First-principles data

With r2SCAN with HSE06's shift, we obtain for glassy Sb$_{47}$Se$_{33}$Te$_{20}$ (remark: a learned potential made the glass; this method failed a lab check: Tauc gap, between like materials) a theoretical E$_{g}$ (Tauc) of 0.780 eV.
With r2SCAN with HSE06's shift, we obtain for glassy Ta$_{2}$O$_{5}$-BaO-TiO$_{2}$ (molar ratio 69.5:20.3:10.2) (remark: a learned potential made the glass) a theoretical E$_{g}$ (Tauc) of 4.669 eV and a refractive index at 633 nm of 2.056.
Calculations on glassy Se$_{49}$In$_{19}$Sb$_{19}$Ge$_{13}$ with r2SCAN with HSE06's shift (remark: a learned potential made the glass; this method failed a lab check: Tauc gap, between like materials) yield a theoretical E$_{g}$ (Tauc) of 0.752 eV.
Calculations on glassy Al$_{0.76}$Zr$_{0.24}$O$_{0.81}$N$_{0.54}$ with r2SCAN with HSE06's shift (remark: a learned potential made the glass) yield a theoretical E$_{g}$ (Tauc) of 4.080 eV and a refractive index at 633 nm of 2.045.